Computed values

| Compound | Space group | Functional | Remark | Result |
|---|---|---|---|---|
| CoAsTe | Pmn21 | DFT-PBE | - | total magnetic moment per formula unit 0.00 μB |
| DyFe3B2 | P6/mmm | DFT-HSE06 | doubtful: a reported test of magnetic order or of stability may not show what is said of it; another spin order may be lower | M_tot per f.u. 11.43 μ_B |
| Tl2NiGeO5 | P21/m | r²SCAN+U | - | magnetic moment 0.00 μB/formula unit |
| Mg2Hg2OF6 | Fd-3m | DFT-r2SCAN | - | magnetic moment 0.00 μB/formula unit |
| SrCaBe(SO4)F4 | I-4m2 | r²SCAN+rVV10 | - | total spin moment 0.00 μB/formula unit |
| LiMnS2 | Pmmn | DFT-r2SCAN | - | total magnetic moment 0.00 μB/formula unit |
| Heusler MnRh2Ge | - | DFT-r2SCAN | - | total magnetic moment 5.01 μB/formula unit |
| Ba3Sr3Bi2N2 | P63/mmc | DFT-HSE06 | - | magnetic moment 0.00 μB/formula unit |
| LiBF4 | Pmn21 | DFT-PBEsol | - | total spin moment per formula unit 0.00 μB |
| Ag2NbO3 | P21/c | r²SCAN+rVV10 | - | magnetic moment 0.00 μB/formula unit |
| Fe2CoNi | Pmmm | DFT-PBEsol | - | total magnetic moment 7.32 μB/formula unit |
| LaY2Si | R-3m | DFT-PBEsol | - | magnetic moment 0.00 μB/formula unit |